Computed values

Compound & Functional & Remark & Static dielectric constant ε$_⊥$ of the film perpendicular to its plane \\
\hline
orthorhombic Si$_2$N$_2$O (010) on top of cubic Au (111) & r2SCAN+rVV10 & this method missed its lab check & 6.14 \\
monoclinic HfZrO$_4$ (001) on top of cubic Mo (100) & r2SCAN+rVV10 & this method missed its lab check & 19.8 \\
tetragonal LaOF (001) on top of hexagonal Ru (10$\bar{1}$0) & r2SCAN+rVV10 & this method missed its lab check & 10.8 \\
P-3m1 La2O3(0001) on Pm-3m NiAl(111) & r2SCAN+rVV10 & this method missed its lab check & 25.1 \\